Simulation summary

Formula, Space group, Theory, Result
Cu4TlIn3Te8, C2, SevenNet-l3i5 (machine-learned potential), unit cell volume 1009 Å³; number of atoms in the cell 32
ZrGa2ZnN4, "I-4, no. 82", DFT-r2SCAN, volume of the unit cell (Z = 2) 199.6 Å³
Al3AgAs2Se2, "P-4m2, no. 115", DFT-r2SCAN, unit-cell volume (8 atoms) 190.3 Å³
epsilon-titanium monoxide, -, r²SCAN+rVV10, cell volume V 61.14 Å³; number of atoms in the cell 6
PbIn4, "C2/m, no. 12", DFT-HSE06, cell volume 277.1 Å³; number of atoms in the cell 10; volume per atom 27.71 Å³
BeLi2Si, "F-43m, no. 216", DFT-r2SCAN, conventional cell volume (16 atoms) 188.3 Å³
Ga7FeGd2, "P4mm, no. 99", PBE+U, conventional cell volume (10 atoms) 191.6 Å³; volume per atom 19.16 Å³
Al2InC, "P6_3/mmc, no. 194", r²SCAN+D4, conventional cell volume 116.7 Å³; number of formula units Z 2
Cr5Te8, P-3m1, DFT-PBE, cell volume 329.0 Å³; number of atoms in the cell 13
Er7C2NI12, "P-1, no. 2", r²SCAN+rVV10, unit-cell volume (44 atoms) 1465 Å³
V2Se5, "I4/mmm, no. 139", WC, unit cell volume (14 atoms) 476.7 Å³
Hg2Cd3Te5, "R3m, no. 160", PET-MAD-S 1.6 (machine-learned potential), unit-cell volume (hexagonal axes) 1060 Å³; number of formula units Z 3
NiLa, "Cmcm, no. 63", r²SCAN+rVV10, unit cell volume 178.1 Å³; number of atoms in the cell 8; volume per atom 22.26 Å³
In3Sb2As, "P3m1, no. 156", RPBE, unit cell volume 214.8 Å³; number of formula units Z 1; volume per atom 35.80 Å³
B19 PtMo, -, DFT-r2SCAN, cell volume V (4 atoms) 60.50 Å³
TiPoO4, "P2_12_12, no. 18", r²SCANh, cell volume V 149.0 Å³; number of atoms in the cell 12